chalcopyrite BeSiN2 by DFT-PBEsol → unit cell volume (16 atoms) 133.4 Å³, volume per atom 8.336 Å³
Fe3Sn4 in C2/m by PET-OMat-S (machine-learned potential) → unit cell volume (14 atoms) 262.9 Å³